Simulation summary

Calculations on alpha-WB (I41/amd) (at 600 K) with DFT-r2SCAN yield a 50% thermal conductivity accumulation frequency of 103 cm⁻¹ and a 90% thermal conductivity accumulation frequency of 165 cm⁻¹.
With DFT-HSE06, we obtain for CuLi2SiO4 (C2/c) a calculated E_g (direct) of 4.08 eV.
Calculations on InSb3 (Amm2) with r2SCAN+rVV10 yield a resistivity–mean free path product along the worst axis of 53.1 ×10⁻¹⁶ Ω m².
With DFT-HSE06, we obtain for MnNaRbBr4 (P21/m) a calculated E_g (direct) of 4.62 eV.
With DFT-r2SCAN, we obtain for the Al4Ir5Mo(101) surface (P4/mmm) (d_slab = 5.7 Å) an average nearest-neighbour interatomic distance of 2.481 Å, an extent of the slab's atomic coordinates along the surface normal of 5.538 Å and a shortest nearest-neighbor distance of 2.436 Å.
Calculations on rhombohedral NaInSe2(10-14) on rhombohedral NaHoS2(10-14) with r2SCAN+rVV10 yield a work per unit area to separate the interface into two free surfaces of 0.948 J m⁻², a minimum interfacial distance of 2.74 Å and an interface dipole (ID) of 0.536 eV.
Calculations on Zn2CdMg2S5 (I-4m2) with DFT-r2SCAN yield a Kurtz–Perry effective second-harmonic generation coefficient d_KP of 5.00 pm/V, a max. d_SHG (all polarizations parallel) of 6.83 pm/V and a Miller's ratio of 0.099 pm/V.
Calculations on Mg_Zn–Li_i in wurtzite ZnO (P63mc) with DFT-HSE06 yield an E_b (Mg_Zn^{×} + Li_i^{•} ⇌ (Mg_Zn–Li_i)^{•}, energy cost of separating the pair) of 0.01 eV.
With DFT-PBEsol, we obtain for IrCu3 (P-6m2) a lowest optical phonon frequency at Γ (imaginary shown as negative) of 69.61 cm⁻¹, an ab-plane electron-phonon resistivity at room temperature of 7.847 μΩ-cm, a phonon resistivity ρ_ph parallel to c at room temperature of 10.84 μΩ-cm, a λ_e-ph of 0.383 and an electronic mean free path at room temperature of 9.838 nm.
With r2SCAN+rVV10, we obtain for C5N2S3Cl3 (P21/c) an avg. Bader charge (C) of 0.29 e, an avg. Bader charge (N) of -1.32 e, an avg. Bader charge (S) of 0.57 e and an avg. Bader charge (Cl) of -0.18 e.
With DFT-r2SCAN, we obtain for GaIrRuTa (I-4m2) an elastic shear modulus of 111 GPa, an elastic modulus (E) of 292 GPa, a Poisson's ratio (μ) of 0.32, a mass per unit volume of 15.2 g/cm^3, a bulk modulus B of 266 GPa and an elastic anisotropy index Aᵁ of 0.44.
With DFT-PBEsol, we obtain for In4CuAu (P4/mmm) (+0.5% isotropic strain within the (110) plane) a lowest optical phonon frequency at Γ (imaginary shown as negative) of 65.94 cm⁻¹.
Calculations on GaAuBa3 (C2/m) with DFT-r2SCAN yield a magnetic polarization J of 0.011 T and a DOS spin polarization at E_F of 7 %.
Calculations on Na2Zn2(C2O4)3·2H2O (P21/c) with r2SCAN+rVV10 yield an effective mass of holes at 10° to the bc-plane normal of 7.8 m_0, a m_h at 10° to [001] of 32 m_0 and an effective mass of holes in the b direction of 36 m_0.
With r2SCAN with HSE06 band edges, we obtain for Li on Hg's site in Cu2HgSiTe2S2 (C2) (in the growth that favours it most) a formation energy at the VBM for charge state 0 of 0.40 eV and a formation energy at the VBM for charge state -1 of 0.42 eV.
With DFT-r2SCAN, we obtain for Rb2V2BrCl5 (Amm2) (remark: not the ground state; doubtful: the run may have ended in a false, metastable or unconverged electronic or spin state) a total magnetic moment per atom of 0.45 μB/atom.
Calculations on Co3Mn3Sb4Te2 (P-3m1) with DFT-r2SCAN yield an elastic shear modulus of 38 GPa and an elastic modulus (E) of 98 GPa.
Calculations on Al8GaIn8Cu15S32 (P-4) with r2SCANh yield a total magnetic moment per atom of 0.00 μB/atom.
With DFT-r2SCAN, we obtain for Ga3Au2Ag3 (Cmcm) an average atomic basin volume of silver from Bader analysis of 17.5 Å3, an average atomic basin volume of gold from Bader analysis of 20.6 Å3 and an average atomic basin volume of gallium from Bader analysis of 14.9 Å3.
Calculations on Mn on Ga's site next to interstitial F in wurtzite GaN (P63mc) with DFT-HSE06 (remark: Mn_Ga–F_i can rearrange into a lower defect) yield a (+2/+1) charge transition level above the VBM of 0.14 eV, a (+2/+1) charge transition level below the CBM of 3.06 eV, a (+1/0) charge transition level above the VBM of 0.48 eV, a (+1/0) charge transition level below the CBM of 2.71 eV, a (0/-1) charge transition level above the VBM of 1.08 eV and a (0/-1) charge transition level below the CBM of 2.12 eV.
With r2SCAN+rVV10 with HSE06 band edges, we obtain for a Sb_Al center in wurtzite AlSb (in the growth limit that most favours this defect) (remark: further charges may be stable) a formation energy at the VBM for charge state +2 of 0.52 eV, a formation energy at the VBM for charge state +1 of 0.82 eV, a formation energy at the VBM for charge state 0 of 1.54 eV, a formation energy at the VBM for charge state -1 of 3.13 eV, a formation energy at the VBM for charge state -2 of 4.52 eV and a formation energy at the VBM for charge state -3 of 6.54 eV.
Calculations on AlGa6Sb7 (R3m) with DFT-PBEsol yield a C44 of 27.43 GPa, a ν_VRH of 0.251, an empirically estimated Vickers hardness of 4.664 GPa, a longitudinal sound speed in the polycrystalline material of 4.156 km s⁻¹, an aggregate shear-wave velocity V_S of 2.397 km s⁻¹ and a θ_D^el of 259.0 K.
Calculations on Cr3MnCu2O8 (R-3m) with DFT-r2SCAN yield a mean combined spin moment of each Mn atom and the polarization it induces of 3.05 μ_B and a mean combined spin moment of each Cr atom and the polarization it induces of 2.65 μ_B.
With r2SCAN+U and HSE06, we obtain for Ce2O2Te (I4/mmm) an electronic contribution to the dielectric constant of 6.28, an ionic dielectric constant ε_ion of 24.3, an index of refraction of 2.51, an optical anisotropy Δn of 0.233, a reflectance in the transparent region below the gap of 0.185 and an electronic polarizability α_e of 16.6 Å³ per formula unit.